DFT results

- Mn2Pd3Cu (Pmmm): r²SCAN magnetic moment per atom 0.00 Bohr magnetons per atom
- CaLaPt2P2 (P-3m1, trigonal): r²SCAN magnetic moment per atom 0.00 Bohr magnetons per atom
- TlBa2Ca3Cu4O11 (Pmm2, orthorhombic): r²SCAN magnetic moment per atom 0.00 Bohr magnetons per atom
- AmNTe (P4/nmm): LDA magnetic moment per atom 1.50 Bohr magnetons per atom
- LiPuO3 (Pnma, orthorhombic): r²SCAN magnetic moment per atom 0.60 Bohr magnetons per atom
- NiV2O4(SeO3)2 (P-1): r²SCAN+U magnetic moment per atom 0.00 Bohr magnetons per atom
- Mg14InBi (P-6m2, hexagonal): r²SCAN magnetic moment per atom 0.00 Bohr magnetons per atom
- A15 V3Ge (Pm-3n): HSE06+D3 magnetic moment per atom 0.28 Bohr magnetons per atom
- Sr3Sc2Cr2As2O5 (I4/mmm, tetragonal): r²SCAN magnetic moment per atom 0.00 Bohr magnetons per atom
- KRuO3 (P21/c, monoclinic): optPBE-vdW magnetic moment per atom 0.20 Bohr magnetons per atom
- PdAu3Al4 (R3, rhombohedral): r²SCAN magnetic moment per atom 0.00 Bohr magnetons per atom
- MgMn2Au4Al (P4/mmm): r²SCAN magnetic moment per atom 0.00 Bohr magnetons per atom
- Li3ScO3 (R-3, rhombohedral): r²SCAN+rVV10 magnetic moment per atom 0.00 Bohr magnetons per atom
- AlBSF4 (P21, monoclinic): r²SCAN+rVV10 magnetic moment per atom 0.00 Bohr magnetons per atom
- calcium monosulfide (CaS) (F-43m, cubic): HSE06 magnetic moment per atom 0.00 Bohr magnetons per atom
- W3SeS5 (Cmc21, orthorhombic): HSE06+D3 magnetic moment per atom 0.00 Bohr magnetons per atom
- Fe5Pd (P-3m1, trigonal): BLYP magnetic moment per atom 2.22 Bohr magnetons per atom
- W10O29 (P2/m): PBEsol magnetic moment per atom 0.00 Bohr magnetons per atom
- Li2Ga7 (C2/m): r²SCAN+rVV10 magnetic moment per atom 0.00 Bohr magnetons per atom
- Cr4PtPd2Ni3 (P4mm): PBEsol (remark: not the ground state; doubtful) magnetic moment per atom 0.11 Bohr magnetons per atom
- Pd3Co (P63/mmc, hexagonal), biaxial ε_∥ = +1.5%, (0001) plane: LDA magnetic moment per atom 0.78 Bohr magnetons per atom [measured: unstrained Pd3Co (phase not stated): saturation moment per atom = 0.84 μB]
- Mn2FeHf3Sb6 (P-31m, trigonal): LDA magnetic moment per atom 0.82 Bohr magnetons per atom
- InTe2 (P21/c, monoclinic): r²SCAN+rVV10 magnetic moment per atom 0.00 Bohr magnetons per atom
- Sr2B (P2/m, monoclinic): r²SCAN (remark: the magnetic order is undecided) magnetic moment per atom 0.05 Bohr magnetons per atom